[r2SCAN] MgZn7Se8 (F-43m), Se 3d core level, reference: 2H-NbSe2, in space group 194: binding energy relative to the valence band maximum = 53.32 eV, ΔBE = 0.22 eV, initial-state component of the XPS chemical shift = -0.63 eV, screening contribution to the core-level shift = 0.84 eV